crystal & space group & theory & V$_{zz}$ at the Na nucleus [×10²¹ V/m²] & Na-site field-gradient asymmetry parameter & Na quadrupolar coupling constant C$_{Q}$ (absolute value) [MHz] & highest nuclear quadrupole resonance frequency of sodium [MHz] & V$_{zz}$ at the Ag nucleus [×10²¹ V/m²] & Ag-site field-gradient asymmetry parameter \\
\hline
tetragonal Na$_{4}$Ag & I4$_{1}$/a & DFT (r2SCAN) & 0.44 & 0.60 & 1.10 & 0.582 & -0.32 & 0.00 \\